Computed values

Task: estimate the HSEsol result for Ga2SnGeS6 [Fdd2, No. 43].
Answer: unit-cell volume (160 atoms) 3768 Å³

Q: What does rev-vdW-DF2 give for WMo3O12 [Pm, No. 6]?
A: The unit-cell volume is 204.0 Å³ and the number of formula units Z is 1.

Q: What does GFN1-xTB (tight binding) give for SnPb2Si13 [P-42m]?
A: The unit-cell volume (16 atoms) is 393.5 Å³.

Task: estimate the DFT-PBEsol result for CdIr2Ga2 [P4/mbm, No. 127].
Answer: unit-cell volume (10 atoms) 152.9 Å³

Task: estimate the DFT-PBE result for KBr [Pm-3m, No. 221].
Answer: unit-cell volume (Z = 1) 65.71 Å³

Task: estimate the DFT-r2SCAN result for Mn9Fe4Si3 [P-43m, No. 215].
Answer: unit-cell volume (16 atoms) 188.8 Å³

Q: What does DFT-PBE give for delafossite YCuO2 [R-3m, No. 166]?
A: The unit-cell volume (hexagonal axes) is 187.5 Å³, the number of atoms in the cell is 12 and the volume per atom is 15.62 Å³.

Q: What does PET-MAD-S 1.6 (machine-learned potential) give for cubic BaZrO3?
A: The unit-cell volume (Z = 1) is 74.22 Å³.

Q: What does DFT-r2SCAN give for TiTa5C3 [C2/m, No. 12]?
A: The unit-cell volume (36 atoms) is 498.2 Å³.

Q: What does r2SCAN+rVV10 give for C14H14IN3O2 [P-1, No. 2]?
A: The unit-cell volume is 703.1 Å³ and the number of formula units Z is 2.

Q: What does WC give for Hf3NbC2N2 [P4mm]?
A: The unit-cell volume is 93.20 Å³ and the number of atoms in the cell is 8.

Q: What does rVV10 give for InGa3Se4 [P3m1]?
A: The unit-cell volume (8 atoms) is 214.4 Å³.